1. AlInGa2Sb2As2 (space group Pm, #6): PBEsol average volume per atom 27.0 Å3/atom
2. SrBe2N2 (space group I4/mcm, #140): r²SCAN+rVV10 crystal density 3.78 g/cm3, E_compound − E_competing phases -121 meV per atom, cohesive energy Ec 5.13 eV/atom
3. TaZrC2 (space group I41/amd, #141): r2SCAN average volume per atom 12.0 Å3/atom
4. Ra7Rh2O11 (space group I4/mmm, #139): PBEsol computed band gap 0.00 eV
5. Au5Pd (space group R32, #155): optB86b-vdW average volume per atom 17.0 Å3/atom
6. UO2Cl (space group C2/m, #12): r²SCAN+rVV10 largest atomic magnetic moment 0.87 μB, saturation magnetic polarisation Js 0.00 T, energy change from FM to the most stable non-FM ordering -13 meV per magnetic atom
7. P4O6S4 (space group R3c, #161), gap: G0W0: the Bethe-Salpeter equation (on r²SCAN's bands) BSE binding energy of the lowest singlet exciton 1.725 eV, energy of the first non-dark singlet exciton relative to the lowest singlet 8 meV, ΔEST 589.0 meV
8. rhombohedral Sb (space group R-3m): PBEsol frequency of the lowest Γ-point optical mode (negative values denote imaginary frequencies) 91.91 cm-1
9. In2SeS (space group R3m, #160), 2D sheet, 2 monolayers: HSE06 computed min. direct gap 2.061 eV
10. AlCu (space group P63/mmc, #194): LDA (VWN) D(E) averaged from about 0.2 eV below to about 0.2 eV above EF 0.256 states/eV per atom, Fermi-surface average of vF 7.653 10⁵ m/s
11. skutterudite rhodium triarsenide: r²SCAN+rVV10 total magnetic moment per atom 0.00 Bohr magnetons per atom
12. MgHgCd (space group Pnma, #62): r2SCAN solar absorptance of a flat surface 17 %, −ε′/ε″ (250 nm) 3.77, 250 nm reflectivity 82 %, luminous transmittance in daylight (10 nm film) 17 %, polarization-dependent reflectance difference (250 nm) 2 points